First-principles data

DFT (r2SCAN) gives monoclinic Co$_{5}$Ti$_{3}$P$_{4}$ in Pm an energy above hull of 37 meV/atom, a cohesive energy of 5.20 eV/atom, a states at Fermi level of 0.36 per eV per atom, an unenhanced Sommerfeld coefficient of 10.3 mJ/(mol K²) and a density of 6.62 g/cm³. DFT (r2SCAN) gives rock-salt AgBr an isochoric heat capacity (50 K) of 34.0 J/(mol K), an isochoric heat capacity (100 K) of 44.8 J/(mol K), an isochoric heat capacity (200 K) of 48.4 J/(mol K), an isochoric heat capacity (298 K) of 49.2 J/(mol K), an isochoric heat capacity (600 K) of 49.8 J/(mol K) and an isochoric heat capacity (1000 K) of 49.8 J/(mol K). In experiments on AgBr (Fm-3m), the heat capacity is 50.6 J/(mol K). r2SCAN+rVV10 gives rhombohedral HgCu$_{2}$TlBr$_{6}$ in R-3 an energy above hull of 103 meV/atom, a cohesive energy of 2.49 eV/atom, a states at Fermi level of 0.63 per eV per atom, an unenhanced Sommerfeld coefficient of 15.0 mJ/(mol K²), a density of 5.67 g/cm³ and a formation energy with spin-orbit coupling of -0.446 eV/atom. DFT (r2SCAN) gives amorphous Co57Ni27B16 (remark: a learned potential made the glass; some cells are partly ordered) a vibrational entropy at 300 K of 3.19 k_B per atom and a zero-point energy of 45.5 meV/atom. PBEsol+DMFT predicts that orthorhombic VTi$_{3}$N$_{2}$ in Imma has an electronic heat capacity coefficient γ of 9.468 mJ/(mol K²). DFT (r2SCAN) gives tetragonal PbPd$_{2}$Ce$_{2}$ in P4/mbm an energy above hull of 0.0 meV/atom, a cohesive energy of 4.63 eV/atom, a states at Fermi level of 0.77 per eV per atom, an unenhanced Sommerfeld coefficient of 9.10 mJ/(mol K²) and a density of 9.54 g/cm³. PBEsol+DMFT predicts that the (110) face of tetragonal NbZrO$_{4}$ in I4$_{1}$md (7.2 Å film) has an electronic heat capacity coefficient γ of 14.208 mJ/(mol K²). DFT (r2SCAN) predicts that cubic In$_{2}$LaCa in Fm-3m has an energy above hull of 7 meV/atom, a cohesive energy of 3.32 eV/atom, a states at Fermi level of 0.61 per eV per atom, an unenhanced Sommerfeld coefficient of 5.72 mJ/(mol K²) and a density of 5.70 g/cm³. PET-MAD, harmonic, at constant volume, on a structure that the potential relaxed and DFT didn't gives cubic Nb$_{7}$Ge in F4$_{1}$32 a harmonic heat capacity at 298 K by a learned potential of 191.2 J/(mol K). PBEsol+DMFT gives orthorhombic Rh$_{2}$LiGe in Immm an electronic heat capacity coefficient γ of 2.688 mJ/(mol K²). r2SCAN+rVV10 predicts that orthorhombic MgEuBaTe$_{3}$ in Cmcm has an energy above hull of 37 meV/atom, a cohesive energy of 4.00 eV/atom, a states at Fermi level of 0.05 per eV per atom, an unenhanced Sommerfeld coefficient of 0.72 mJ/(mol K²), a density of 5.45 g/cm³ and a formation energy with spin-orbit coupling of -1.663 eV/atom. DFT (r2SCAN) predicts that Ni$_{50}$W$_{17}$B$_{33}$ glass (remark: a learned potential made the glass) has a vibrational entropy at 300 K of 2.90 k_B per atom and a zero-point energy of 55.1 meV/atom.